First-principles data

crystal; symmetry; system; theory; remark; result
CaAsN; P21/m, No. 11; -; DFT (r2SCAN); -; "partial DOS of Ca 3d states at EF per eV and Ca atom 0.004; partial DOS of As 4s states at EF per eV and As atom 0.004; partial DOS of As 4p states at EF per eV and As atom 0.037; partial DOS of N 2p states at EF per eV and N atom 0.010"
α-neodymium metaborate; -; holes; hybrid DFT (HSE06); -; "(PF/τ)_max (300 K) 11 ×10¹⁰ W/(m K² s); (PF/τ)_max (600 K) 25 ×10¹⁰ W/(m K² s); (PF/τ)_max (900 K) 32 ×10¹⁰ W/(m K² s)"
TaPt6In; P4/mmm; -; DFT (r2SCAN); -; "EFG asymmetry parameter η at the Ta site 0.00; EFG tensor eigenvalue Vzz for In 3.04 ×10²¹ V/m²; EFG asymmetry parameter η at the In site 0.00"
Ba2BiTaO6; C2/m; -2% uniaxial strain along [001]; DFT (r2SCAN); -; "lowest zone-center optical phonon frequency (negative if imaginary) 30.56 cm-1; average high-frequency dielectric constant 5.127; mean long-wavelength refractive index 2.264"
P63/mmc Nb4AlC3(0001) on P63mc AlN(11-20), fit 3; -; -; r2SCAN+rVV10 with HSE06 band edges; this method failed a lab check: a barrier's change between two metals on one substrate; "Schottky barrier to the conduction band 2.32 eV; Schottky barrier to the valence band 3.33 eV"
Pb4Zr3TiO12; Cm; (010) surface, ending in half a plane of Pb2Zr2O2 over O, from the bulk band edges; hybrid DFT (HSE06); -; surface ionization potential (IP) 5.50 eV
RbMgAsBr3Cl3; P1, No. 1; -; DFT-PBEsol; -; K0 16 GPa
ordered In0.75Ga0.25VO4; C2, No. 5; -; hybrid DFT (HSE06); -; "volumetric mass density 5.685 g cm⁻³; mean nearest-neighbour distance 1.813 Å; length of lattice vector a 9.304 Å; b lattice parameter 11.24 Å; c 6.641 Å; lattice parameter β (conventional cell) 132.7 °"
lead bromide iodide; Pnma, No. 62; H_i defect; r2SCAN+rVV10 with HSE06 band edges; -; "(+/-) transition level above the valence band 1.99 eV; (+/-) transition level below the conduction band 1.27 eV"
C4H8ErNO8; P21, No. 4; -; r2SCAN+rVV10; -; "density of states effective mass for electrons 5.2 m_e; Nc at 300 K 3e+20 per cm³; splitting between the lowest and second-lowest conduction bands 0.04 eV; effective mass of a hole (m*h) 9.6 m_e; hole density-of-states effective mass 11 m_e; valence band effective density of states Nv at 300 K 9.4e+20 per cm³"
Zr3AlC; Cmcm, No. 63; -; DFT (r2SCAN); metallic, and in good metals electrons carry most of the heat; "Wiedemann–Franz estimate of κe at T = 300 K 19 W/m·K; Pugh's ductility index (B/G) 1.43; longitudinal elastic wave velocity (vl) 6.73 km s⁻¹; transverse wave speed cT 4.05 km s⁻¹; Debye sound velocity vD 4.48 km s⁻¹; T_Debye 507 K; κL,min 1.2 W/m·K"
WIrCu; P4/nmm, No. 129; -; PET-OMat-S (machine-learned potential); -; lowest zone-center optical phonon frequency (negative if imaginary) 51.70 cm-1
BaZnCr2O8; R-3; -; hybrid DFT (HSE06); -; "electronic dielectric constant 3.71; RI 1.93; optical birefringence 0.066; sub-gap reflectivity R 0.100; electronic polarizability 18.1 Å³ per formula unit"
BaNiZn; Pnma, No. 62; -; DFT (r2SCAN); -; D(EF) 0.39 per eV per atom
AlSnTe3; P-31m; -1% biaxial strain in the (0001) plane; DFT (LDA); -; lowest zone-center optical phonon frequency (negative if imaginary) 29.68 cm-1
Ag2MgSnTe4; I-42m; -; hybrid DFT (HSE06); -; calculated Eg^dir 0.84 eV
Ba2PtZrO6; Fm-3m, No. 225; Vac_Ba defect; r2SCAN with HSE06 band edges; further charges may be stable; "unpaired electron number in the q = -1 state 1; unpaired electron number in the q = -2 state 0.00"
ordered Mg0.5Zn0.5Po; I-42d, No. 122; -; r2SCAN+rVV10; -; "EFG tensor eigenvalue Vzz for Mg 0.185 ×10²¹ V/m²; EFG asymmetry parameter η at the Mg site 0.00; modulus of the magnesium nuclear quadrupole coupling e²Qq/h 0.893 MHz; highest nuclear quadrupole resonance frequency of magnesium 0.268 MHz; EFG tensor eigenvalue Vzz for Zn -0.21 ×10²¹ V/m²; EFG asymmetry parameter η at the Zn site 0.00"
Ca4Nb2O9; P21/c, No. 14; Vac_O defect, on the 4e position, fractional coordinates 0.48, 0.21, 0.22; hybrid DFT (HSE06); further charges may be stable; "(2+/+) double donor level above the valence band 3.93 eV; (2+/+) double donor level below the conduction band 1.02 eV; (+/0) donor level above the valence band 4.35 eV; (+/0) donor level below the conduction band 0.60 eV"
Na3MoO4; Pmn21, No. 31; -; Boltzmann equation in r2SCAN+U; -; "κC/(κP + κC) at T = 300 K (r2SCAN+U phonon BTE) 12.96 %; mean relative phonon linewidth at 300 K (r2SCAN+U) 3.3 %"
La2Si4CN6; Pnma; -; DFT (r2SCAN); -; atomic volume 12.4 Å3/atom
Sc4RhCo2Ag; R-3m, No. 166; -; hybrid DFT (HSE06); -; formation energy per atom -0.39 eV per atom
NdSmO2Se; P3m1, No. 156; -; DFT (r2SCAN); -; formation energy per atom -3.33 eV per atom
EuCuSeF; P4/nmm, No. 129; -; r2SCAN and HSE06; -; static relative permittivity 13.0
rhombohedral lanthanum oxyfluoride; R-3m, No. 166; conduction electrons; HSE06 + spin-orbit coupling; -; "(PF/τ)_max (300 K) 17 ×10¹⁰ W/(m K² s); (PF/τ)_max (600 K) 30 ×10¹⁰ W/(m K² s); (PF/τ)_max (900 K) 38 ×10¹⁰ W/(m K² s)"
Y4MnOS6; P63mc, No. 186; -; DFT (r2SCAN); -; "distance to the convex hull 53 meV per atom; E_coh 5.73 eV per atom; volumetric mass density 4.39 g cm⁻³"
Pm-3m PbTiO3(100)/Pnma CaSnO3(010) interface; -; -; r2SCAN+rVV10; -; "work of interfacial separation 2.91 J/m2; shortest film–substrate distance 1.93 Å; interface dipole 1.52 eV"
Hf2NbC3; I4/mmm; (001) surface, 6.8 Å film; MVS; -; electronic DOS in a window of about ±0.2 eV centered on the Fermi energy 0.227 states/eV per atom
OsSbSe; P21/c, No. 14; Vac_Sb defect; r2SCAN with HSE06 band edges; -; "no-phonon line energy for hole trapping by the defect in charge state -2 1.18 eV; dFC (hole capture, initial charge state -2) 0.07 eV; vertical emission energy for radiative hole capture by the -2 state 1.11 eV; emission FWHM at 300 K for hole capture in charge state -2 0.14 eV"
La18Co28In3; I4/mmm, No. 139; -; DFT (r2SCAN); -; formation energy per atom -0.10 eV per atom
Cu3AsSeS3; Cm, No. 8; -; HSE06 + spin-orbit coupling; -; "undoped electrical conductivity over relaxation time along the third principal axis at 300 K 0.00062 ×10¹⁸ per Ω m s; undoped electrical conductivity over relaxation time along the third principal axis at 600 K 0.092 ×10¹⁸ per Ω m s; undoped electrical conductivity over relaxation time along the third principal axis at 900 K 0.64 ×10¹⁸ per Ω m s"
Zr2Cr3Si5; Ibam, No. 72; -; DFT (r2SCAN); -; atomic volume 14.6 Å3/atom